DFT results

Task: estimate the r2SCAN result for Sc2Ni2Al (space group No. 71).
Answer: shear modulus G 44.1 GPa, Young's modulus E 118 GPa, Poisson's ratio (μ) 0.33, volumetric mass density 4.87 g/cc, bulk modulus 116 GPa and universal anisotropy index (5G_V/G_R + K_V/K_R − 6) 1.6

Q: What does r2SCAN+rVV10 give for CuTa4S8 (space group No. 2)?
A: The heat of formation is -1.2 eV per atom.

Task: estimate the LDA result for C5N4 (space group No. 161).
Answer: theoretical bandgap energy 5.9 eV

Task: estimate the r2SCAN+U result for MgThNpO6 (space group No. 163).
Answer: theoretical smallest direct gap 2.77 eV and theoretical fundamental gap including spin–orbit effects 2.44 eV

Task: estimate the r2SCAN result for VCo2B4 (space group No. 71).
Answer: 3d-projected local density of states at the Fermi level per eV per vanadium atom 0.72, 3d-projected local density of states at the Fermi level per eV per cobalt atom 0.54 and 2p-projected local density of states at the Fermi level per eV per boron atom 0.064

Task: estimate the r2SCAN+U result for the (110) surface of Sc3WO7 (space group C2221) (ending in half a plane of O over 2 O and 2 Sc, from the bulk band edges).
Answer: surface electron affinity 3.6 eV

Q: What does r2SCAN+rVV10 give for Mn2TeS6 (space group No. 12) (evaluated at temperature T = 300 K)?
A: The κ_L along a in a single 100 nm grain is 2.7 W/m-K, the grain-interior phonon thermal conductivity parallel to b at 100 nm grain size is 11 W/m-K and the lattice thermal conductivity along the c axis within a single 100 nm grain is 2.7 W/m-K.

Q: What does r2SCAN+U+rVV10 give for CuS2O6F2 (space group P-1)?
A: The average spin moment per Cu atom including induced moments is 1 μ_B.

Q: What does r2SCAN give for Ca2NiO4 (space group No. 64)?
A: The volumetric mass density is 4.28 g/cc, the energy relative to competing phases is 33 meV per atom and the energy of cohesion is 5.15 eV per atom.

Task: estimate the r2SCAN with HSE06's shift result for a-Ge0.32Se0.44S0.24 (remark: a learned potential made the glass; this method failed a lab check: Tauc gap, between like materials).
Answer: theoretical optical gap E_opt from Tauc extrapolation 1.602 eV

Q: What does r2SCAN+rVV10 give for C14H18Cl2N2O2 (space group No. 2)?
A: The average QTAIM charge of C is 0.17 e, the average QTAIM charge of H is 0.21 e, the average QTAIM charge of O is -1.17 e, the average QTAIM charge of N is -1.20 e and the average QTAIM charge of Cl is -0.74 e.

Q: What does r2SCAN+rVV10 with HSE06 band edges give for a missing Er atom (VEr) in Cs2NaErCl6 (space group No. 225) (growth conditions giving the lowest defect formation energy) (remark: further charges may be stable)?
A: The formation energy in the +3 charge state with the Fermi level at the valence band maximum is 1.67 eV, the formation energy in the +2 charge state with the Fermi level at the valence band maximum is 2.11 eV, the formation energy in the +1 charge state with the Fermi level at the valence band maximum is 2.42 eV, the formation energy in the 0 charge state with the Fermi level at the valence band maximum is 4.41 eV, the formation energy in the -1 charge state with the Fermi level at the valence band maximum is 6.30 eV and the formation energy in the -2 charge state with the Fermi level at the valence band maximum is 8.24 eV.